First-principles data

## matlockite-type BaFBr (P4/nmm)
CHGNet 0.3.0 (machine-learned potential) results
cell volume (Z = 2): 158.6 Å³

## tetragonal RuCo2Al3 (P4/mmm)
LDA results
cell volume (6 atoms): 69.93 Å³

## tetragonal LaAuAl3 (I4mm)
r2SCAN results
cell volume: 208.4 Å³
number of atoms in the cell: 10

## chalcopyrite BeSiN2 (I-42d)
r2SCANh results
cell volume: 132.3 Å³
number of formula units Z: 4

## tetragonal CoSnWO6 (P-42_1m)
r2SCAN+U+rVV10 results
cell volume: 203.2 Å³
number of formula units Z: 2

## hexagonal AgBr (P6_3/mmc)
r2SCAN results
cell volume: 115.2 Å³
number of formula units Z: 2

## Ge2NbZrO6 (P4/mmm)
SevenNet-0 (machine-learned potential) results
cell volume (10 atoms): 139.2 Å³
volume per atom: 13.92 Å³

## monoclinic Ni2Ti3Cu3Al2 (Pm)
PBEsol results
remark: doubtful: it relaxed to a cell whose proportions differ from the given one's by over 8%
cell volume: 132.2 Å³
number of formula units Z: 1
volume per atom: 13.22 Å³

## rhombohedral Zr9C8Sb2 (R-3m)
r2SCAN results
cell volume (hexagonal axes): 880.1 Å³
number of formula units Z: 3

## triclinic AlAsSSe3 (P1)
r2SCAN results
cell volume: 162.8 Å³
number of atoms in the cell: 6

## cubic PbBr3 (Pm-3m)
r2SCAN+rVV10 results
cell volume: 354.1 Å³
number of formula units Z: 2

## monoclinic V3C2N (C2/m)
r2SCAN results
cell volume: 105.7 Å³
number of formula units Z: 2

## stannite Cu2ZnGeTe4
PBEsol results
cell volume: 426.3 Å³
number of atoms in the cell: 16

## tetragonal GaIn2As2Sb (I-4m2)
r2SCAN results
cell volume: 343.4 Å³
number of atoms in the cell: 12
volume per atom: 28.61 Å³

## MgZnO2 (Pmm2)
PET-MAD-S 1.6 (machine-learned potential) results
cell volume (12 atoms): 141.9 Å³
volume per atom: 11.82 Å³

## cubic MgPtSe (F-43m)
r2SCAN results
cell volume (Z = 4): 230.9 Å³
volume per atom: 19.24 Å³

## monoclinic YScAl2N4 (P2/m)
optB88-vdW results
cell volume: 86.31 Å³
number of atoms in the cell: 8

## tetragonal ordered Ba0.5Ca0.5HfO3 (P4/mmm)
PBEsol results
cell volume (10 atoms): 138.6 Å³
volume per atom: 13.86 Å³

## orthorhombic Pd2PtBi (Pmma)
r2SCAN+rVV10 results
cell volume (16 atoms): 275.0 Å³
volume per atom: 17.19 Å³

## tetragonal Fe2C (I4/mcm)
r2SCAN results
remark: doubtful
cell volume: 107.9 Å³
number of atoms in the cell: 12
volume per atom: 8.994 Å³

## orthorhombic NaIn(CO3)2 (Pbca)
HSE06 results
cell volume (Z = 8): 942.4 Å³

## rhombohedral KBiSSe (R3m)
r2SCAN results
cell volume (hexagonal axes): 346.7 Å³
number of formula units Z: 3
volume per atom: 28.89 Å³

## Ba2LaTaO6 (C2/m)
r2SCAN+D3(BJ)+SOC results
cell volume: 320.8 Å³
number of atoms in the cell: 20
volume per atom: 16.04 Å³

## tetragonal Ge2Se5 (I4_1cd)
r2SCAN+rVV10 results
cell volume (112 atoms): 3084 Å³